Computed values

Task: estimate the HSE06 result for non-crystalline Si0.7Ta0.3O1.62N0.36 (remark: a learned potential made the glass).
Answer: calculated gap with tail states 3.810 eV